Computed values

Q: What does r²SCAN give for Ta₂Nb₂Tc intermetallic (I4/mmm)?
A: The imaginary part of the interband dielectric function at 3 eV is 22 and the imaginary part of the interband dielectric function at 5 eV is 19.

Q: What does r²SCAN give for RaNbO₃ (radium niobium oxide) (Pm3̄m)?
A: The imaginary part of the interband dielectric function at 3 eV is 0.11 and the imaginary part of the interband dielectric function at 5 eV is 3.6.

Q: What does r²SCAN give for Yb₅Ag₃ intermetallic (I4/mcm)?
A: The imaginary part of the interband dielectric function at 0.5 eV is 93, the imaginary part of the interband dielectric function at 0.75 eV is 59, the imaginary part of the interband dielectric function at 1 eV is 42, the imaginary part of the interband dielectric function at 1.25 eV is 29, the imaginary part of the interband dielectric function at 1.5 eV is 23 and the imaginary part of the interband dielectric function at 2 eV is 13.

Task: estimate the r²SCAN result for Y₃Sc₄Pd₄ intermetallic (Immm).
Answer: imaginary part of the interband dielectric function at 0.5 eV 63, imaginary part of the interband dielectric function at 0.75 eV 35, imaginary part of the interband dielectric function at 1 eV 28, imaginary part of the interband dielectric function at 1.25 eV 26, imaginary part of the interband dielectric function at 1.5 eV 22 and imaginary part of the interband dielectric function at 2 eV 15